Simulation summary

r2SCAN meta-GGA run on Dy3SbO3 (C2/m) (remark: 4f levels left out) finished: ΔE_hull = 34 meV per atom, theoretical density = 8.47 g cm⁻³, formation enthalpy with spin-orbit coupling = -3.146 eV/atom
r2SCAN meta-GGA run on InGa2Al (Pmmm) finished: colour parameter L* = 95, CIELAB a* = 0.00, b* coordinate in CIELAB colour space = 0.00, CIELAB chroma C* = 0.00
r2SCAN meta-GGA run on CaCu2F8 (I422) finished: density-of-states mass of conduction electrons = 7.4 m₀, conduction-band effective DOS at 300 K = 5e+20 cm^-3, splitting between the lowest and second-lowest conduction bands = 0.06 eV, hole mass = 7.2 m₀, density-of-states mass md* for holes = 11 m₀, effective density of states for holes at T = 300 K = 9.7e+20 cm^-3
r2SCAN meta-GGA run on YMgSn (I4/mmm) (remark: metallic, and in good metals electrons carry most of the heat) finished: bulk/shear modulus ratio = 1.44, longitudinal wave speed cL = 4.85 km/s, transverse speed of sound = 2.91 km/s, vm = 3.22 km/s, θD = 325 K, minimum lattice thermal conductivity = 0.68 W/(m·K)
HISS run on Ge6SSeTe4 (P3m1) finished: theoretical direct band gap = 1.247 eV
HSE06 hybrid DFT run on BaMgAu (P4/nmm) (remark: without LO-TO splitting) finished: maximum zone-center phonon frequency (no LO-TO splitting) = 249 cm^-1
r2SCAN+U shifted to the HSE06 gap run on MgNb4VO12 (P1) finished: zero-frequency electronic refractive index = 2.47, high-frequency relative permittivity = 6.11, refractive index at 589 nm = 2.13, optical birefringence (λ → ∞) = 0.062, Δn at 589 nm = 0.231, photon energy at which the direct absorption coefficient reaches 1 μm⁻¹ = 1.13 eV
r2SCAN+U run on MnSbF4 (I41/amd) finished: largest spin magnetic moment in an atom-centered sphere = 4.08 μ_B
mBJ run on ZrPtO4 (I41md) (remark: doubtful) finished: conduction-band effective mass = 0.99 m₀
r2SCAN meta-GGA run on Ti4Ga5Sn (P4/m) finished: reflectance at 450 nm = 49 %, reflectance at 550 nm = 50 %, reflectance at 633 nm = 50 %, reflectance at 650 nm = 51 %
r2SCAN+rVV10 run on Sc2GeBr2 (R-3m), evaluated at temperature T = 600 K finished: frequency at 50% cumulative lattice thermal conductivity for 100 nm grains = 67 cm^-1, frequency at 90% cumulative lattice thermal conductivity for 100 nm grains = 144 cm^-1
r2SCAN+rVV10 run on HfTi4Te10 (C2/m) finished: net magnetization = 0.00 Bohr magnetons per atom
r2SCAN meta-GGA run on FeRuSi2 (Pmma) finished: net magnetization = 0.00 Bohr magnetons per atom
RPA run on Heusler Mn2VAl (Fm-3m), structure from r2SCAN relaxation (remark: from α-Mn) finished: enthalpy of formation = -0.24 eV/atom
HSE06 hybrid DFT run on Cs2MnI6 (Fm-3m) finished: theoretical band gap in one spin channel = 3.30 eV
r2SCAN meta-GGA run on amorphous Hf68Ti17Si15 oxide (remark: a learned potential made the glass) finished: low-frequency dielectric constant = 18.011